DFT results

r2SCAN+rVV10 predicts that C4H4AgF4N2NbO in Cmce has a computed bandgap energy of 1.50 eV.
SevenNet-0 (machine-learned potential) gives SmIrAl6 in P4/mmm (remark: not the ground state) an elastic stiffness coefficient c44 of 23.33 GPa, a ν (Hill average) of 0.382, a longitudinal acoustic velocity (polycrystalline average) of 4.798 km s⁻¹, a polycrystalline transverse sound velocity of 2.094 km s⁻¹ and a θ_D from the mean sound velocity of 263.2 K.
DFT-r2SCAN gives lithium sodium tetraborate in Fdd2, no. 43 (remark: signs depend on the cell's orientation) a NLO coefficient d33 of 0.35 pm/V, a NLO coefficient d31 of -0.23 pm/V and a NLO coefficient d32 of -0.09 pm/V.
DFT-r2SCAN gives La(SO4)Cl in P2_1/c, no. 14 a modulus of the sulfur nuclear quadrupole coupling e²Qq/h of 2.46 MHz, a highest nuclear quadrupole resonance frequency of sulfur of 1.40 MHz, an electric field gradient V_zz at Cl of -3.34 ×10²¹ V/m², an electric field gradient asymmetry η at the chlorine nucleus of 0.48, a modulus of the chlorine nuclear quadrupole coupling e²Qq/h of 6.61 MHz and a highest nuclear quadrupole resonance frequency of chlorine of 3.43 MHz.